Simulation summary

- K₂GeSe₃ [P1̄]: DD-r²SCANH with spin-orbit coupling excess of the least direct gap over the band gap by DD-r2SCANH 0.14 eV